Simulation summary

Within r2SCAN+U, K<sub>2</sub>V<sub>3</sub>O<sub>8</sub> (#100) (gap: own, wavelength: 589, thickness: 100) is found to have a calculated energy of the absorption threshold above the fundamental gap of 0.10 eV, a calculated Kane energy E<sub>P</sub> of the lowest direct interband transition of 0.00 eV, a refractive index n (λ = 589 nm) of 2.02 and a 589 nm birefringence of 0.098.